Simulation summary

At the r2SCAN level, Sn₂NiSr₂ (C2/m) shows a unit cell volume of 560.6 Å³ and a number of atoms in the cell of 20.

At the PBE level, C54 TiGe2 (Fddd) shows a unit cell volume (24 atoms) of 387.8 Å³ and a volume per atom of 16.16 Å³.

At the PBEsol level, SnFeNbLi (F4̄3m) shows a unit cell volume (Z = 4) of 225.2 Å³ and a volume per atom of 14.08 Å³.

According to MACE-MPA-0 (machine-learned potential), CrMg₃O₆ (R3) has a unit cell volume (hexagonal axes, Z = 3) of 311.6 Å³ and a volume per atom of 10.39 Å³.

According to PBE+D4, AgKI₂ (P3̄m1) has a unit cell volume of 137.5 Å³ and a number of formula units Z of 1.

According to r2SCAN, LiTi2Al5 (P4/mmm) has a unit cell volume of 123.1 Å³ and a number of formula units Z of 1.

At the PET-OMat-S (machine-learned potential) level, Sn₂CuAgNi₄ (R3̄m) shows a unit cell volume (hexagonal axes) of 336.6 Å³ and a number of formula units Z of 3.

According to r2SCAN, RhCsTe₂ (R3̄m) has a unit cell volume (hexagonal axes, 12 atoms) of 372.8 Å³ and a volume per atom of 31.07 Å³.

At the r2SCAN level, Y2ZrAl (Imm2) shows a unit cell volume of 206.6 Å³, a number of atoms in the cell of 8 and a volume per atom of 25.82 Å³.

At the optB86b-vdW level, NbZrN₂ (P6̄) shows a unit cell volume (12 atoms) of 148.0 Å³ and a volume per atom of 12.33 Å³.

According to MACE-MPA-0 (machine-learned potential), HfNbNiSi2 (C2/m) has a unit cell volume (Z = 4) of 299.4 Å³ and a volume per atom of 14.97 Å³.

At the HSE06 level, MoFeLa₂O₆ (P2₁/c) shows a unit cell volume (Z = 2) of 252.8 Å³.

According to PBEsol, NbHfC₂ (P4/mmm) has a unit cell volume (4 atoms) of 46.22 Å³ and a volume per atom of 11.55 Å³.

At the PBE level, AlGa₂Sb₃ (P6₃mc) shows a unit cell volume (12 atoms) of 360.9 Å³ and a volume per atom of 30.08 Å³.

At the PET-MAD-S 1.6 (machine-learned potential) level, LuPb (Cmcm) shows a unit cell volume of 217.6 Å³ and a number of atoms in the cell of 8.

According to SevenNet-l3i5 (machine-learned potential), PbNa₂F₂I₄ (I4/mmm) has a unit cell volume of 575.8 Å³ and a number of formula units Z of 2.

According to PBE, Au (I4/mmm) has a unit cell volume of 36.76 Å³ and a number of atoms in the cell of 2.

According to PBE+U, V₃LiCs₂F₁₂ (R3̄m) has a unit cell volume (hexagonal axes) of 891.0 Å³ and a number of formula units Z of 3.

At the r2SCAN level, Sr₄PS₂Cl (I4/mmm) shows a unit cell volume of 455.0 Å³, a number of atoms in the cell of 16 and a volume per atom of 28.44 Å³.

According to r²SCAN-L, ZrTiMo (I4mm) has a unit cell volume of 110.9 Å³ and a number of atoms in the cell of 6.

According to HSE06, Li₃PSSe₃ (Cm) has a unit cell volume (Z = 2) of 352.6 Å³.

According to BEEF-vdW, Zn₂Pt₂LaSr (P3̄m1) has a unit cell volume (Z = 1) of 143.8 Å³ and a volume per atom of 23.97 Å³.

According to r²SCAN+rVV10, RbNa₇C₈O₁₆ (P1) has a unit cell volume of 383.0 Å³, a number of formula units Z of 1 and a volume per atom of 11.97 Å³.

According to PBEsol, Cu₂Ca₄S₅O (C2/m) has a unit cell volume (Z = 2) of 451.4 Å³.